Computed values

Task: estimate the MACE-MPA-0 (machine-learned potential) result for MgLaPd2Al (I-4m2).
Answer: lowest ω$_{opt}$(Γ) (< 0 if imaginary) 69.36 1/cm

Q: What does r²SCAN+D4 give for rock-salt ZnO (Fm-3m) (-1.5% uniaxial strain along [111], other dimensions held)?
A: The lowest ω$_{opt}$(Γ) (< 0 if imaginary) is 258.9 1/cm, the average electronic part of the relative permittivity is 4.701, the static refractive index n(0) averaged over directions is 2.168 and the optical birefringence (extraordinary minus ordinary) is -0.012.
Experimentally, unstrained ZnO (hexagonal, P63mc) has a size of the birefringence of 0.016 (at 589 nm). Experimentally, unstrained ZnO (wurtzite, P63mc) has an electronic permittivity of 3.72 (low temperature). Experimentally, unstrained ZnO (zincite, P63mc) has a refractive index of 2.013 (at 589 nm).

Task: estimate the DFT (r2SCAN) result for HfPt$_2$Ag (I4/mmm).
Answer: lowest ω$_{opt}$(Γ) (< 0 if imaginary) 114.4 1/cm, phonon-limited basal-plane resistivity at room temperature 12.27 micro-ohm cm, c-axis resistivity due to electron-phonon scattering at room temperature 5.119 micro-ohm cm, dimensionless electron–phonon coupling λ$_{el}$-ph 0.165 and 300 K electron mean free path 18.72 nm

Task: estimate the PET-MAD-S 1.6 (machine-learned potential) result for Pd$_3$AuZn$_4$ (P4/mmm).
Answer: lowest ω$_{opt}$(Γ) (< 0 if imaginary) 49.70 1/cm

Task: estimate the hybrid DFT (HSE06) result for W$_2$Al (I4/mmm) (at the lattice parameters of V$_2$Al).
Answer: lowest ω$_{opt}$(Γ) (< 0 if imaginary) 162.3 1/cm

Task: estimate the DFT-LDA result for ordered Si$_{0.5}$Sn$_{0.5}$ (P6$_3$mc).
Answer: lowest ω$_{opt}$(Γ) (< 0 if imaginary) 37.28 1/cm

Q: What does PET-OMat-S (machine-learned potential) give for TaCoNiCu (Pmmm) (at the lattice parameters of TaRuNiCu)?
A: The lowest ω$_{opt}$(Γ) (< 0 if imaginary) is 102.5 1/cm.

Task: estimate the HSE06+D3 result for hcp Ar (P63/mmc) (at 8 GPa).
Answer: lowest ω$_{opt}$(Γ) (< 0 if imaginary) 83.35 1/cm

Task: estimate the hybrid DFT (HSE06) result for Ir4Cu3 (R3).
Answer: lowest ω$_{opt}$(Γ) (< 0 if imaginary) 103.0 1/cm

Q: What does DFT (r2SCAN) give for Cu$_2$As (Fm$\bar{3}$m)?
A: The lowest ω$_{opt}$(Γ) (< 0 if imaginary) is 128.6 1/cm, the dimensionless electron–phonon coupling λ$_{el}$-ph is 0.446 and the 300 K electron mean free path is 8.341 nm.

Task: estimate the DFT (PBEsol) result for Mg2TiGeSe6 (R3).
Answer: lowest ω$_{opt}$(Γ) (< 0 if imaginary) 57.99 1/cm

Task: estimate the r²SCAN+D3(BJ) result for AuGaTe2 (P1).
Answer: lowest ω$_{opt}$(Γ) (< 0 if imaginary) 27.41 1/cm

Q: What does DFT (r2SCAN) give for ordered ZnSn$_{0.75}$Ge$_{0.25}$N$_2$ (P1)?
A: The lowest ω$_{opt}$(Γ) (< 0 if imaginary) is 105.0 1/cm.

Task: estimate the DFT (PBEsol) result for lanthanum diselenide (C2/m).
Answer: lowest ω$_{opt}$(Γ) (< 0 if imaginary) 55.05 1/cm

Q: What does DFT (PBEsol) give for PbHg2TeSSe (P21) (on the lattice of CdHg2TeSSe)?
A: The lowest ω$_{opt}$(Γ) (< 0 if imaginary) is 18.14 1/cm.

Q: What does r²SCAN+D3(BJ) give for Mn$_2$F$_3$I (Cm) (remark: not the ground state)?
A: The lowest ω$_{opt}$(Γ) (< 0 if imaginary) is -43.80 1/cm.